crystal & space group & theory & remark & calculated nonpolar reference bandgap [eV] \\
\hline
wurtzite-stannite Ag$_{2}$ZnSiS$_{4}$ & - & r²SCAN & - & 0.45 \\
BaAl$_{2}$O$_{4}$ & Ama2 & r²SCAN & - & 4.03 \\
Nd3WO6(BO3) & P63 & r²SCAN & 4f levels left out & 3.36 \\